Simulation summary

Calculations on cubic Y₃InN (Pm-3m) with DFT-PBEsol yield a resistivity of a square wire of width 8 nm at room temperature of 48.0 μΩ-cm.
With DFT-PBEsol, we obtain for rhombohedral ZnCS₃ (R-3c) an average electron effective mass of 0.38 m₀.
With DFT-PBEsol, we obtain for trigonal BePbSnSe₃ (P3m1) a D_calc of 6.376 g cm⁻³, a ⟨d_NN⟩ of 2.601 Å, an a-axis lattice constant of 3.848 Å, a c of 11.61 Å and a mean distance between the beryllium site and the 6 closest atoms of 2.815 Å.
As measured, TlCl (CsCl structure, Pm-3m) has a smallest direct gap of 3.41 eV (4.2 K, X6+ to X6-). As measured, TlCl (Pm-3m) has a density of 7004 kg/m³ (303 K). Calculations on TlCl (Cmcm) with HSE06+D3 yield a calculated lowest direct bandgap of 3.08 eV and a D_calc of 6.70 g cm⁻³.
With r2SCAN+U, we obtain for CsTiF4 (P4/nmm) a D_calc of 4.12 g cm⁻³ and an E_compound − E_competing phases of -45 meV atom⁻¹.
With r2SCAN+U, we obtain for CrMoO4 (I41md) a D_calc of 5.53 g cm⁻³ and an E_compound − E_competing phases of -12 meV atom⁻¹.
Calculations on cubic PtGaAl (F-43m) (wavelength: 633, thickness: 10) with DFT-PBEsol yield a b* value of 45, a chroma C* of 46, a planar-surface α_s of 22 %, a visible light transmittance of a film 10 nm thick of 58 %, a width of the energy window where the principal components of Re ε differ in sign of 0.00 eV and a reflectance difference between polarizations at 633 nm of 0 points.
With hybrid DFT (HSE06), we obtain for triclinic ordered CuAs₁.₅P₀.₅ (P-1) a calculated lowest direct bandgap of 1.31 eV.
With DFT (r2SCAN), we obtain for CuRuO2 (R-3m) a volume of 11.2 Å³ per atom.
With DFT (r2SCAN), we obtain for hexagonal Ti₃V₃Si₂B (P-62m) a D_calc of 4.98 g cm⁻³, a cohesive energy (E_coh) of 5.50 eV per atom and a total DOS at the Fermi energy of 0.622 per eV per atom.
Calculations on γ-TiAl (P4/mmm) (2 GPa) with PET-OMat-S (machine-learned potential) yield a volume of 16.0 Å³ per atom.
Calculations on tetragonal SrPtSe₂ (P4/mbm) with DFT (r2SCAN) yield a D_calc of 7.69 g cm⁻³, an E_compound − E_competing phases of 84 meV atom⁻¹ and a cohesive energy (E_coh) of 4.43 eV per atom.